| compound | symmetry | functional | remark | result |
|---|---|---|---|---|
| La2Ni4CuGa3 | P-4m2, #115 | DFT (r2SCAN) | - | main component V_zz of the EFG tensor at La -2.03 ×10²¹ V/m²; EFG asymmetry parameter η at the La site 0.13; La quadrupolar coupling constant C_Q (absolute value) 10.1 MHz; position of the highest-frequency peak in the lanthanum NQR spectrum 2.16 MHz; main component V_zz of the EFG tensor at Cu 1.46 ×10²¹ V/m²; EFG asymmetry parameter η at the Cu site 0.00 |
| B4Se4ClF3 | Amm2, #38 | SevenNet-l3i5+D3(BJ) (machine-learned potential) | - | highest zone-center phonon frequency of the computed cell 1242 cm-1 |
| Hf6CrTe2 | P-62m, #189 | DFT (r2SCAN) | - | Hf 5d partial density of states at the Fermi level per eV per Hf atom 0.64; Cr 3d partial density of states at the Fermi level per eV per Cr atom 0.72; Te 5s partial density of states at the Fermi level per eV per Te atom 0.009; Te 5p partial density of states at the Fermi level per eV per Te atom 0.048 |
| Ac2MnPuS6 | R-3, #148 | DFT (r2SCAN) | - | hole effective density of states (Nv) at room temperature 9.7e+19 cm⁻³; energy separation to the next valence band of the same spin 0.11 eV; energy spacing ΔE between the α- and β-spin valence-band tops 0.97 eV |
| Ta2V3Mo3 | Immm, #71 | DFT (r2SCAN) | - | volume-normalized absorption cross section of a small nanosphere in water (400–700 nm) 11 μm²/μm³; volume-normalized absorption cross section of a small nanosphere in water (700–1350 nm) 4.0 μm²/μm³ |
| I4/mmm TiGa3(101) on R-3c MgCO3(10-14) | - | r2SCAN+rVV10 | - | shortest film–substrate distance 2.22 Å; dipole potential step across the interface 0.572 eV |
| LaMn2AmO6 | Pmc2_1, #26 | r2SCAN+U shifted to the HSE06 gap | - | RI at 589 nm (along a) 2.54; refractive index n_b at 589 nm 3.13; refractive index along the c axis at 589 nm 2.97 |
| ZnScInSSe3 | P1, #1 | hybrid DFT (HSE06) | - | formation energy per atom -1.1 eV per atom |
| Eu2(CN2)Cl2 | C2/m, #12 | r2SCAN+U | - | average spin moment per Eu atom including induced moments 6.99 μ_B |
| non-crystalline tantalum hafnium oxide (Ta0.88Hf0.12O2.44) | - | r2SCAN with HSE06's shift | a learned potential made the glass | calculated Tauc-plot optical bandgap 4.666 eV; n(633 nm) 2.101 |
| non-crystalline Se-Si-As-Te (23 at.% Si, 11 at.% As and 8 at.% Te, balance Se) | - | r2SCAN with HSE06's shift | a learned potential made the glass; this method failed a lab check: Tauc gap, between like materials | calculated Tauc-plot optical bandgap 2.015 eV |
| ordered Ba0.25Sr0.75O | Pm-3m, #221 | DFT (r2SCAN) | - | mass per unit volume 5.26 g/cc; decomposition energy (negative if stable) 43 meV per atom; cohesive energy per atom 5.23 eV per atom |